Computed values

BiCdS₂Br in C2/m, #12; r2SCAN; hole mass (along b): 0.92 m_e; hole mass (at 4° from the normal to the bc plane): 1.0 m_e; hole mass (at 4° from c): 1.8 m_e
C₉H₉Cl₂N₃O₃S in P1̄, #2; r2SCAN+rVV10; hole mass (at 26° from [111]): 9.2 m_e; hole mass (at 13° from a): 34 m_e
gallium oxide (Ga₂O₃) in R3̄, #148; r2SCAN; hole mass (in the ab plane): 2.5 m_e; hole mass (along c): 3.2 m_e
MnF4 in I41/a; r2SCAN+U; hole mass (in the ab plane): 21 m_e; hole mass (along c): 30 m_e
lanthanum cadmium rhodium oxide (La₂CdRhO₆) in P2₁/c, #14; r2SCAN; hole mass (at 16° from the normal to the ab plane): 2.4 m_e; hole mass (along b): 3.1 m_e; hole mass (at 16° from a): 4.6 m_e
bismuth palladium scandium selenide (BiPdScSe₃) in P2₁/m, #11; r2SCAN+rVV10; hole mass (along b): 0.31 m_e; hole mass (along a): 1.3 m_e; hole mass (normal to the ab plane): 16 m_e
KYGeS4 in P21; r2SCAN+rVV10; hole mass (along b): 0.34 m_e; hole mass (at 8° from a): 4.1 m_e; hole mass (at 8° from the normal to the ab plane): 12 m_e
Na₂(NH₃)H₂ in Cm, #8; r2SCAN+rVV10; hole mass (at 23° from [101]): 1.1 m_e; hole mass (at 23° from [10−1]): 1.6 m_e; hole mass (along b): 2.7 m_e
calcium silver ruthenium fluoride (CaAgRuF₆) in P4₂nm, #102; r2SCAN; hole mass (in the ab plane): 12 m_e
erbium copper tungsten oxide (ErCuW₂O₈) in P2/c, #13; r2SCAN; hole mass (at 11° from c): 1.6 m_e; hole mass (at 11° from the normal to the bc plane): 4.1 m_e; hole mass (along b): 9.2 m_e
lead zirconium oxide (PbZr₃O₇) in P2₁/m, #11; r2SCAN; hole mass (along b): 1.2 m_e; hole mass (along a): 2.1 m_e
mercury cadmium telluride (HgCdTe₂) in Pnma, #62; r2SCAN+rVV10; hole mass (along b): 0.13 m_e; hole mass (along a): 1.3 m_e; hole mass (along c): 1.8 m_e